First-principles data

| crystal | symmetry | case | theory | result |
|---|---|---|---|---|
| MgHfAu$_2$ | P4/mmm | - | r2SCAN | mean atoms-in-molecules (AIM) charge on Mg 1.60 e; mean atoms-in-molecules (AIM) charge on Hf 1.63 e; mean atoms-in-molecules (AIM) charge on Au -1.62 e |
| C10H8Br2N2Pd | C2/c | - | r2SCAN+rVV10 | m$_e$* at 5° from the (100) plane normal 1.6 m_e; effective mass of electrons along the crystallographic b axis 14 m_e; electron mass 5° off the c-axis 21 m_e |
| Ni$_2$GaGe$_2$ | Pmmn | - | r2SCAN | hyperbolic window width 0.00 eV; average imaginary part of the interband relative permittivity (800–2500 nm) 37 |
| Ti$_5$Sn | P-62m | - | r2SCAN | D(E$_F$) with spin-orbit interaction 1.01 per eV per atom |
| stannite Cu$_2$MnSnS$_4$ | - | (001) slab, half a layer of Cu termination above 2 S, from the bulk band edges | HSE06 | CBM depth below vacuum 4.22 eV |
| Ti$_2$Ni$_9$Sb | P4/mmm | - | r2SCAN | average Bader volume of Ti 8.9 Å3; average Bader volume of Ni 12.0 Å3; average Bader volume of Sb 16.1 Å3 |
| YP5 | P21/m | (10-1) surface | r2SCAN | specific surface energy 0.79 J/m2 |
| Ti$_8$FeRh$_3$ | P4/mmm | - | r2SCAN | real part of the relative permittivity at 633 nm 4.2; imaginary permittivity ε″ at 633 nm 34 |
| Fe$_3$CoSi$_4$ | R3 | - | r2SCAN | normalized volume derivative of the magnetic moment, (V/M)(dM/dV) 1.76; K 222 GPa |
| Zn$_3$As$_2$O$_6$ | Pbam | neutral Zn vacancy, site 8i at 0.07 0.22 0.28, Zn-rich | r2SCAN | defect formation energy 5.48 eV |
| BaRuO$_4$Br | C2/m | - | r2SCAN shifted to the HSE06 gap | long-wavelength index of refraction 2.12; optical dielectric constant 4.50; index of refraction n for 589 nm light 1.83; long-wavelength refractive-index anisotropy 0.110; optical birefringence at 589 nm 0.371; direct absorption onset at α = 1 μm⁻¹ 0.99 eV |
| K$_2$Zn(H$_2$P$_2$O$_7$)$_2$·2H$_2$O | P-1 | native O interstitial | HSE06 | charge-state transition level (1-/2-) referenced to the VBM 3.23 eV; charge-state transition level (1-/2-) under the CBM 3.90 eV |
| CuSnIrS$_4$ | Imma | - | r2SCAN | average Bader volume of Cu 15.0 Å3; average Bader volume of Sn 14.4 Å3; average Bader volume of Ir 15.7 Å3; average Bader volume of S 21.6 Å3 |
| Tl$_3$BaV$_5$O$_{15}$ | P-1 | - | r2SCAN+rVV10 | bulk modulus B 33 GPa |
| Ba$_2$SnIn | Cm | -1.5% uniaxial strain along [100] | r2SCAN | unit cell dimension a 8.227 Å; cell length b 4.846 Å; cell length c 9.789 Å; D$_{calc}$ 4.503 g/cc; average nearest-neighbour interatomic distance 3.179 Å; minimum distance from In to its nearest neighbors 2.920 Å |
| Rb$_2$KV$_2$F$_7$ | I4/mmm | - | r2SCAN+U | 2p orbital population per F atom (occupied states) 5.7; occupied F 2p band centre relative to the VBM -5.94 eV |
| PdBi3 | Im-3 | - | r2SCAN+rVV10 | plasma frequency ω$_p$ 3.61 eV; √⟨v_F²⟩ 5.43 ×10⁵ m/s; ρλ 22.5 ×10⁻¹⁶ Ω m² |
| ordered Mg$_{0.5}$Zn$_{0.5}$La | P4/mmm | - | LDA | electronic density of states near the Fermi level (within about 0.2 eV) 0.906 states/eV per atom; mean magnitude of the group velocity on the Fermi surface 3.279 10⁵ m/s |
| 2H-MoS$_2$ | P6$_3$/mmc | P at the Mo position, in the growth that favours it most | r2SCAN+rVV10 with HSE06 band edges | formation energy ΔE$_f$ with the Fermi level at the center of the bandgap 2.80 eV |
| CaFeTa$_2$N$_4$ | Cmcm | - | r2SCAN | magnetization M 0.00 μ_B/atom |
| Mo$_7$Co$_6$ | R-3m | - | MACE-MPA-0 (machine-learned potential) | cell volume per atom 13.0 Å³ per atom |
| Ca$_3$Al$_3$NbSi$_2$O$_{14}$ | P321 | B at the Si position | r2SCAN with HSE06 band edges | charge-state transition level (2+/1+) referenced to the VBM 0.78 eV; charge-state transition level (2+/1+) under the CBM 4.81 eV; charge-state transition level (1+/0) referenced to the VBM 1.08 eV; charge-state transition level (1+/0) under the CBM 4.51 eV |
| Zn$_2$GeSiN$_4$ | P2$_1$ | (001) slab, N termination above ZnGe | r2SCAN | energy of occupied surface states above the valence band maximum 0.20 eV; E$_{CBM}$ − E$_{SS}$ (lowest unoccupied surface state) 0.37 eV; average surface stress (f$_{xx}$ + f$_{yy}$)/2 (positive in tension) -0.3 N/m |
| MgTaPd$_4$ | C2/m | - | r2SCAN | magnesium electric field gradient (V$_{zz}$) 0.89 ×10²¹ V/m²; EFG asymmetry parameter η at the Mg site 0.87; magnitude of C$_Q$(Mg) 4.28 MHz; highest-frequency Mg NQR line 1.16 MHz; tantalum electric field gradient (V$_{zz}$) -3.13 ×10²¹ V/m²; EFG asymmetry parameter η at the Ta site 0.08 |